PBE0 gives Heusler Ni₂VSn (space group Fm-3m) a spin contribution to the V magnetic moment of 2.04 μB.

revTPSS predicts that vanadium trichloride (VCl₃) (space group R-3) (remark: it relaxed far from the starting structure) has a spin contribution to the V magnetic moment of 1.69 μB.